We ran PET-OMat-S (machine-learned potential) on tetragonal Al1 Na1 Si1 (space group P4/nmm) ((001) in-plane biaxial strain of +1%) and found that its min. optical phonon freq. at Γ (imag. as negative) is 106.9 cm-1.
We ran r2SCAN meta-GGA on rhombohedral Ni1 Pd1 Pt1 Si3 (space group R3m) and found that its min. optical phonon freq. at Γ (imag. as negative) is 76.62 cm-1.
When tetragonal In1 Rh1 Sc4 (space group P4/mmm) (with the lattice vectors of Hf4RhIn) is calculated with HSE06 hybrid DFT, the min. optical phonon freq. at Γ (imag. as negative) is 85.27 cm-1.
When triclinic C3 S8 (space group P-1) is calculated with rVV10, the min. optical phonon freq. at Γ (imag. as negative) is 37.86 cm-1.
When monoclinic Ga2 Hg2 S3 Se1 (space group Cm) is calculated with rVV10, the min. optical phonon freq. at Γ (imag. as negative) is 28.77 cm-1.
When rhombohedral Al2 In2 P1 Sb3 (space group R3m) is calculated with PET-OMat-S (machine-learned potential), the min. optical phonon freq. at Γ (imag. as negative) is 28.27 cm-1.
We ran PET-OMAD-S (machine-learned potential) on rhombohedral Ga5 In2 (space group R-3m) and found that its min. optical phonon freq. at Γ (imag. as negative) is 46.22 cm-1.
We ran MACE-MPA-0 (machine-learned potential) on trigonal Nb5 S6 Ta1 (space group P-31m) and found that its min. optical phonon freq. at Γ (imag. as negative) is -36.04 cm-1.
We ran DFT (PBEsol) on ZnIn2HfO6 (space group R3) and found that its min. optical phonon freq. at Γ (imag. as negative) is 105.8 cm-1, its ε∞ (isotropic average) is 4.875, its long-wavelength refractive index n∞ averaged over polarisation directions is 2.208 and its linear birefringence (e-ray index minus o-ray index) is -0.085.
We ran HSE06 hybrid DFT on Ga3AlSb4 (space group Amm2) (+2.4% uniaxial strain along [001], other dimensions held) and found that its min. optical phonon freq. at Γ (imag. as negative) is 47.37 cm-1.
We ran PET-OMat-S (machine-learned potential) on La2TaNb3Rh4 (space group C222) and found that its min. optical phonon freq. at Γ (imag. as negative) is 73.06 cm-1.
When hexagonal Sn1 Ta2 (space group P63/mmc) is calculated with r2SCAN meta-GGA, the min. optical phonon freq. at Γ (imag. as negative) is -71.95 cm-1.